Q: What does r2SCAN, Reuss's bound at 300 K give for LiMgMn2GeAs [P4mm]?
A: The r2SCAN-calculated K_Reuss at room temperature is 53.1 GPa.